DFT results

Crystal  Symmetry  Theory  Vibrational entropy at 298 K by a learned potential [J/(mol K)]
Ba2Br5I2La  P21/m, No. 11  a learned potential, harmonic, on a structure that the potential relaxed and DFT didn't  481
O21P6SiTh2  P21, No. 4  PET-MAD, harmonic, on a structure that the potential relaxed and DFT didn't  510